{"formula": "MgCa2O3(001) slab", "sg": "#71", "case": "19.5 Å film", "xc": "LDA", "remark": "doubtful: it includes the strain energy of another functional's geometry", "surface energy [J/m²]": 1.66}
{"formula": "InGaP (81.25% In)/Cd0.875Mg0.125S0.8125Te0.1875 interface (substrate: InP(110))", "xc": "HSE06+SOC", "remark": "this method failed a lab check: barrier for electrons", "electron barrier from the first layer into the second [eV]": -0.0454}
{"formula": "BaYAgS3", "sg": "Cmcm", "xc": "LDA", "lowest optical phonon at the zone centre (negative if imaginary) [cm⁻¹]": 57.97}
{"formula": "Ga2CuEu", "sg": "#63", "xc": "r²SCAN", "mean Bader basin volume (Eu) [Å³]": 20.8, "mean Bader basin volume (Cu) [Å³]": 16.3, "mean Bader basin volume (Ga) [Å³]": 20.7}